Calculated properties

Calculations on KFeHf₂O₆ (#38) with r²SCAN+rVV10 (remark: not the ground state) yield a net moment per formula unit of 5.0 μB.

With HSE06+D3, we obtain for RuCO3 (R-3c) a net moment of 0.00 μB/formula unit.

Calculations on MnNi₅ (#65) with DFT-PBEsol yield a magnetic moment of 5.94 μB per formula unit.

Calculations on MgNiO₂ (#47) with DD-r²SCANH yield a net magnetic moment per formula unit of 0.00 μB.

Calculations on KAu(SO₄)₂ (#15) with r²SCAN+rVV10 yield a total spin moment of 0.00 μB/formula unit.

With r²SCAN+rVV10, we obtain for CdMnSn (#129) (remark: not the ground state) a total spin moment of 0.00 μB/formula unit.

Calculations on NaLiMn₃O₆ (#5) with PBEsol+U (remark: another spin order may be lower) yield a total magnetic moment per formula unit of 5.00 μB.

Calculations on LiBa₃Mg (#26) with DFT-PBEsol yield a total spin moment per formula unit of 0.00 μB.

Calculations on TiBiSc2O6 (R32) with DFT-PBE (remark: another spin order may be lower) yield a total magnetic moment per formula unit of 0.82 μB.

Calculations on CsScO₂ (#166) with DFT-r2SCAN yield a total magnetic moment of 0.00 μB per formula unit.

Calculations on LiCaGaN₂ (#14) with r²SCAN+rVV10 yield a magnetic moment of 0.00 μB/formula unit.

Calculations on Nb₃MoO₈ (#65) with DFT-r2SCAN (remark: doubtful: the cells may be in different spin or electronic states, so their differences needn't come from the stated change; another spin order may be lower) yield a net magnetic moment of 2.99 μB per formula unit.

With DFT-PBE, we obtain for rock-salt MgS a magnetic moment per formula unit of 0.00 μB.

Calculations on B₄AsP₃ (#121) with r²SCAN+rVV10 yield a magnetic moment of 0.00 μB per formula unit.

Calculations on HfNbMn2 (P4/mmm) with DFT-r2SCAN (remark: other calculations of this phase find no net moment) yield a total spin moment of 0.52 μB per formula unit.

With DFT-PBE, we obtain for Li₁₇Ni₃Sn₆ (#157) a total spin moment per formula unit of 0.00 μB.